Calculated properties

formula & space group & theory & result \\
\hline
Hf2GeSiO8 & I-4 & GGA-PBE & conventional cell volume 247.6 Å³; number of formula units Z 2 \\
chromium bismuth sulfide (CrBiS2) & C2/m, monoclinic & r²SCAN & unit cell volume 175.2 Å³; number of formula units Z 2 \\
Sn4Se3S & Cm & CHGNet 0.3.0 (machine-learned potential) & cell volume 523.2 Å³; number of formula units Z 2; volume per atom 32.70 Å³ \\
scandium phosphide (ScP) & P63/mmc, hexagonal & r2SCAN+rVV10 & unit cell volume 151.9 Å³; number of formula units Z 4 \\
Ni2TiSn & Fm-3m & r²SCAN & conventional cell volume (16 atoms) 223.2 Å³; volume per atom 13.95 Å³ \\
ordered Cd0.5Mg0.5S0.2Se0.8 & Cm, monoclinic & GGA-PBE & unit cell volume (40 atoms) 1101 Å³ \\
intermetallic Ti2PtNiAl2 & P-6m2, hexagonal & GGA-PBEsol & volume of the unit cell (Z = 1) 86.02 Å³; volume per atom 14.34 Å³ \\
MgCd4Se2Te3 & I-4m2, tetragonal & GGA-PBEsol & unit-cell volume 623.3 Å³; number of formula units Z 2 \\
Cu6BSn2 & Fm-3m & GAM & volume of the unit cell (36 atoms) 510.1 Å³; volume per atom 14.17 Å³ \\
intermetallic TiMo3Co8 & P-4m2, tetragonal & GGA-PBEsol & unit-cell volume (Z = 1) 139.6 Å³ \\
CuAgCdSnSe4 & I-4, tetragonal & r²SCAN & unit-cell volume (Z = 2) 419.2 Å³ \\
iridium germanide (Ir3Ge) & I4/mcm, tetragonal & r²SCAN & unit cell volume 228.3 Å³; number of formula units Z 4; volume per atom 14.27 Å³ \\